Simulation summary

[r2SCAN] tetragonal Pt4Pd4Ga (I4/mmm), on the lattice of Pt4Ni4Ga: density of states within about 0.2 eV of the Fermi energy = 0.798 states/eV per atom, VRH shear modulus G = 104.6 GPa, VRH-averaged elastic modulus E = 289.6 GPa, single-crystal elastic constant C11 = 636.6 GPa, single-crystal elastic constant C12 = 259.8 GPa, single-crystal elastic constant C13 = 368.6 GPa
[r2SCAN+D3(BJ)-ATM] monoclinic HfZrS3Te (P2/m), Nb at the Hf position (Nb_Hf) (4-fold site), 1 in 4: energy of substitution = 2.0 eV
[r2SCAN with spin–orbit coupling] monoclinic ScSeS (C2/m), electron carriers (remark: The undoped crystal's own electrons and holes change the coefficient by 10 μV/K or more up to 10¹⁹ per cm³ at 600 K and up to 10²⁰ at 900 K, and the second set's often at heavier doping and lower temperature too. Those values hang on the gap, and on giving electrons and holes the same relaxation time. r2SCAN usually makes a gap too narrow. HSE06 gives these bands a gap of 0.89 eV): S at carrier concentration 1e+18 cm⁻³ and T = 900 K = -9 μV K⁻¹, S at carrier concentration 1e+19 cm⁻³ and T = 900 K = -82 μV K⁻¹, S at carrier concentration 1e+20 cm⁻³ and T = 900 K = -224 μV K⁻¹, S at carrier concentration 1e+21 cm⁻³ and T = 900 K = -91 μV K⁻¹
[r2SCAN shifted to the HSE06 gap] trigonal RaScAtO6 (P312): index of refraction at 589 nm for light polarized perpendicular to the c-axis = 2.05, refractive index n in the crystallographic c direction at λ = 589 nm = 1.93
[r2SCAN] Hf2ZrIrAu2Al3 (Amm2) (remark: metallic, and in good metals electrons carry most of the heat): K/μ = 2.08, longitudinal elastic wave velocity (vl) = 4.77 km/s, transverse elastic wave velocity vt = 2.58 km/s, mean acoustic wave velocity = 2.88 km/s, Debye temperature = 328 K, minimum lattice thermal conductivity = 0.81 W/mK
[r2SCAN] orthorhombic Y2RhSbO7 (Imma): first-neighbor distance r(Sb–O) = 1.98 Å, first-neighbor distance r(Rh–O) = 2.05 Å, first-neighbor distance r(Y–O) = 2.18 Å
[r2SCAN] rhombohedral K6CdP2Te (R-3m): formation energy from the elements = -0.7 eV atom⁻¹
[r2SCAN] monoclinic NaYMgWO6 (P2_1): bulk modulus B0 = 141 GPa
[r2SCAN] cubic V6RhPd (Pm-3): calculated density = 7.915 g cm⁻³, mean NN distance = 2.438 Å, unit-cell edge length a = 4.763 Å, mean Rh-site bond distance (CN = 12) = 2.659 Å
[r2SCAN] tetragonal Ti2NbRh (P4/mmm): CIELAB lightness L* = 80, colour parameter a* = 1, yellowness (b*) = 7, colour coordinate C* (CIELAB) = 7
[r2SCAN+rVV10 with HSE06 band edges] triclinic SbOF3 (P-1), H in an interstitial position (H_i): zero-phonon transition energy for hole capture by the q = -1 defect = 3.43 eV, reorganisation energy λ for hole capture by a centre of charge -1 = 1.47 eV, average phonon energy for hole capture in charge state -1 = 44 meV, classical activation energy for non-radiative capture of a hole by the defect with charge -1 = 0.65 eV, luminescence band maximum for radiative capture of a hole by the defect with charge -1 = 1.96 eV, PL FWHM (300 K, hole capture, initial charge -1) = 0.72 eV
[r2SCAN, with independent particles] orthorhombic HfSb (Cmcm): imaginary refractive index k of the film at 365 nm = 2.30, thin-film refractive index (n) at λ = 365 nm = 3.08